compound	space group	method	remark	result
2H-MoS₂	P6₃/mmc, hexagonal	r²SCAN+rVV10	-	net magnetic moment 0.00 μB per formula unit
Cs₅Co₂F₁₂ (cesium cobalt fluoride)	P2/m, monoclinic	r²SCAN+U	-	total magnetic moment 5.00 μB per formula unit
TiMnP (titanium manganese phosphide)	P-62m, hexagonal	GGA-PBE	-	net magnetic moment 0.20 μB/formula unit
Ti₈O₁₃ (titanium oxide)	R-3, rhombohedral	r²SCAN+U	-	magnetic moment 0.00 μB per formula unit
intermetallic Ca₂Pt₂Bi	C2/c, monoclinic	r²SCAN	-	total spin moment 0.00 μB per formula unit
Pt₄SeS₃	P-4m2, tetragonal	r²SCAN	-	magnetic moment 0.00 μB/formula unit
IrPt₆AuSi₄ (iridium platinum gold silicide)	P-43m, cubic	r²SCAN	-	total magnetic moment 0.00 μB per formula unit
intermetallic UAu₂	P6/mmm, hexagonal	BEEF-vdW	not the ground state	net magnetic moment 3.18 μB/formula unit